{"formula": "Rh4Sc2ZnZr", "sg": "#166", "xc": "r²SCAN", "scandium 3d occupation number per atom": 1.8, "occupied Sc 3d band center relative to the Fermi level [eV]": -2.84, "zirconium 4d occupation number per atom": 2.9, "occupied Zr 4d band center relative to the Fermi level [eV]": -3.36, "rhodium 4d occupation number per atom": 8.4, "occupied Rh 4d band center relative to the Fermi level [eV]": -3.01}